Calculated properties

1. Nb4BCS2 (No. 164): r²SCAN crystal density 6.79 g/cm^3, decomposition energy ΔE_d (compound minus competing phases) 9 meV per atom, crystal binding energy relative to isolated atoms 6.66 eV atom⁻¹, DOS at E_F 0.37 per eV per atom
2. Pd2ZnAl (No. 123): r²SCAN crystal density 9.01 g/cm^3, decomposition energy ΔE_d (compound minus competing phases) 7 meV per atom, crystal binding energy relative to isolated atoms 4.07 eV atom⁻¹, DOS at E_F 0.34 per eV per atom
3. CsCaMgCl5 (C2/c): r2SCAN+rVV10 crystal density 2.46 g/cm^3, decomposition energy ΔE_d (compound minus competing phases) 73 meV per atom, crystal binding energy relative to isolated atoms 3.87 eV atom⁻¹
4. Cs2SiBr6 (No. 225): r2SCAN+rVV10 crystal density 4.36 g/cm^3, decomposition energy ΔE_d (compound minus competing phases) 14 meV per atom, crystal binding energy relative to isolated atoms 3.09 eV atom⁻¹
5. Hf4CN3 (No. 221): r²SCAN crystal density 13.50 g/cm^3, crystal binding energy relative to isolated atoms 7.66 eV atom⁻¹, DOS at E_F 0.26 per eV per atom
6. Mg3BN3 (magnesium boron nitride) (No. 187): r²SCAN crystal density 2.41 g/cm^3, decomposition energy ΔE_d (compound minus competing phases) 19 meV per atom, crystal binding energy relative to isolated atoms 4.70 eV atom⁻¹; vs expt.: Mg3BN3 (tetragonal, high-pressure phase): density = 2.75 g/cm³
7. TlTeOF5 (No. 8): r2SCAN+rVV10 crystal density 5.71 g/cm^3, decomposition energy ΔE_d (compound minus competing phases) 18 meV per atom, crystal binding energy relative to isolated atoms 3.49 eV atom⁻¹
8. rock-salt sodium bromide: r2SCAN+rVV10 crystal density 3.33 g/cm^3, decomposition energy ΔE_d (compound minus competing phases) -457 meV per atom, crystal binding energy relative to isolated atoms 3.11 eV atom⁻¹; vs expt.: density = 3.2 g/cm³ (NaCl structure), cohesive energy = 581 kJ/mol (heats of formation)
9. BaNi2Ge2 (No. 12): r2SCAN+rVV10 crystal density 6.59 g/cm^3, decomposition energy ΔE_d (compound minus competing phases) 6 meV per atom, crystal binding energy relative to isolated atoms 4.56 eV atom⁻¹, DOS at E_F 0.36 per eV per atom
10. LaPt2Si (Cmcm): r²SCAN crystal density 11.57 g/cm^3, decomposition energy ΔE_d (compound minus competing phases) -30 meV per atom, crystal binding energy relative to isolated atoms 6.22 eV atom⁻¹, DOS at E_F 0.57 per eV per atom
11. CsAuO2 (No. 63): r2SCAN+rVV10 crystal density 6.35 g/cm^3, decomposition energy ΔE_d (compound minus competing phases) -78 meV per atom, crystal binding energy relative to isolated atoms 3.48 eV atom⁻¹
12. TlAuS (Cmcm): r2SCAN+rVV10 crystal density 9.21 g/cm^3, crystal binding energy relative to isolated atoms 3.35 eV atom⁻¹